HSE06 predicts that LaBiO4 (space group C2/c) has a magnetic moment per formula unit of 0.00 μB.

r2SCAN+rVV10 gives AsInTeZn (space group #31) a magnetic moment per formula unit of 0.00 μB.

HISS predicts that Fe₂Ni₉Pb intermetallic (space group #123) (remark: another spin order may be lower) has a magnetic moment per formula unit of 14.00 μB.

PBE predicts that Pd₈Se (palladium selenide) (space group #65) has a magnetic moment per formula unit of 0.00 μB.

PBEsol predicts that O₂Pr₂Se (space group #164) (remark: other calculations of this phase find no net moment) has a magnetic moment per formula unit of 4.0 μB.

r2SCAN predicts that Mg3ScAlN4 (space group Pnnm) has a magnetic moment per formula unit of 0.00 μB.

r2SCAN predicts that F₄K₂OTi (space group #123) has a magnetic moment per formula unit of 0.00 μB.

r2SCAN gives NbSi (space group Cmcm) a magnetic moment per formula unit of 0.00 μB.

r2SCAN predicts that Rb5Nb12O32 (space group P2/m) has a magnetic moment per formula unit of 0.00 μB.

r2SCAN+rVV10 predicts that Er₂CoSn₆ intermetallic (space group #65) (remark: 4f moments left out) has a magnetic moment per formula unit of 0.00 μB.

r2SCAN predicts that Cu₃S₂ (copper sulfide) (space group #216) has a magnetic moment per formula unit of 0.00 μB.

N12-SX gives AsNdO₄ (space group #88) (remark: other calculations of this phase find no net moment) a magnetic moment per formula unit of 3.0 μB.